PBEsol predicts that MnCoGe (space group I4mm) has a cell volume V of 69.65 Å³ and a number of atoms in the cell of 6. r2SCAN+rVV10 predicts that Li3Ag2Cu (space group Amm2) has a cell volume V (12 atoms) of 179.4 Å³. r2SCAN gives Ba3PO2N2H (space group Pnma) a cell volume V (36 atoms) of 622.8 Å³. LDA predicts that Cd2SiGeN4 (space group I-4) has a cell volume V of 193.7 Å³ and a number of atoms in the cell of 16.